Calculated properties

According to r2SCAN+rVV10, CdMgS₅Zn₃ (space group No. 160) has a unit-cell volume (hexagonal axes) of 631.5 Å³ and a number of formula units Z of 3. At the r²SCAN level, double perovskite Ba₂InO₆Ta shows a unit-cell volume of 572.8 Å³ and a number of atoms in the cell of 40. According to GGA-PBEsol, AlN (space group No. 194) has a unit-cell volume of 33.91 Å³ and a number of atoms in the cell of 4. According to GGA-PBEsol, Pb2Cd4Se3Te3 (space group P3m1) has a unit-cell volume of 412.6 Å³, a number of formula units Z of 1 and a volume per atom of 34.38 Å³. At the r²SCAN level, BaBr₆Ca₂ (space group No. 162) shows a unit-cell volume of 332.8 Å³ and a number of formula units Z of 1. According to LDA, LiMg (space group No. 123) has a unit-cell volume of 37.95 Å³, a number of atoms in the cell of 2 and a volume per atom of 18.98 Å³. At the PBE0 level, MgB2O4 (space group P21/c) shows a unit-cell volume of 264.6 Å³ and a number of atoms in the cell of 28. According to r²SCAN, SnGeSiO6 (space group Cc) has a unit-cell volume (Z = 4) of 456.2 Å³. According to BEEF-vdW, Na₂S (space group No. 62) has a unit-cell volume (Z = 4) of 261.0 Å³. At the GGA-PBEsol level, GeNi₂Ti (space group No. 194) shows a unit-cell volume of 102.1 Å³, a number of formula units Z of 2 and a volume per atom of 12.76 Å³. At the PET-OMAD-S+D3(BJ) (machine-learned potential) level, C₄H₆O₂Se₂ (space group No. 2) shows a unit-cell volume (Z = 2) of 300.4 Å³. At the r²SCAN level, CuGa₅S₈ (space group No. 216) shows a unit-cell volume of 1028 Å³ and a number of atoms in the cell of 56. At the GGA-PBE level, K2HgTiTe4 (space group I-42m) shows a unit-cell volume (16 atoms) of 554.3 Å³. At the r²SCAN level, Ba5CuZn4 (space group P4/mmm) shows a unit-cell volume (Z = 1) of 331.5 Å³ and a volume per atom of 33.15 Å³. At the LDA+U level, Co4P4Se3S (space group R3) shows a unit-cell volume (hexagonal axes) of 484.2 Å³ and a number of atoms in the cell of 36. According to MACE-MPA-0 (machine-learned potential), AlInS₃ (space group No. 161) has a unit-cell volume (hexagonal axes, 30 atoms) of 595.3 Å³. According to GGA-PBE, Ge₄Si₃Zr (space group No. 6) has a unit-cell volume of 158.1 Å³ and a number of formula units Z of 1. At the r2SCAN+rVV10 level, CdTe₂Zn (space group No. 122) shows a unit-cell volume (16 atoms) of 498.6 Å³ and a volume per atom of 31.16 Å³. At the r²SCAN level, Fe₂Ge₃Tm₃ (space group No. 63) shows a unit-cell volume (32 atoms) of 602.2 Å³ and a volume per atom of 18.82 Å³. According to HSE12s, Fe₃Ni₆PdPt₂ (space group No. 25) (remark: doubtful: the cell isn't fully relaxed) has a unit-cell volume of 161.9 Å³ and a number of formula units Z of 1. According to GGA-PBEsol, B₄FeLa₂Rh₄ (space group No. 69) has a unit-cell volume of 590.0 Å³ and a number of formula units Z of 4. At the GGA-PBEsol level, TaNb3Pd2Si4 (space group Cm) shows a unit-cell volume (20 atoms) of 299.2 Å³ and a volume per atom of 14.96 Å³. At the HSEsol level, KBeAuS2 (space group Cmme) shows a unit-cell volume (Z = 4) of 435.2 Å³. According to rigid-ion Morse (force field), BaCaO₆Zr₂ (space group No. 123) has a unit-cell volume of 144.0 Å³, a number of formula units Z of 1 and a volume per atom of 14.40 Å³.